Simulation summary

GGA-PBEsol predicts that B1 ZrN has a thermal pressure coefficient at 300 K (PBEsol) of 5.03 MPa/K and a magnitude of the average linear CTE at 300 K from PBEsol of 6.4 10⁻⁶/K.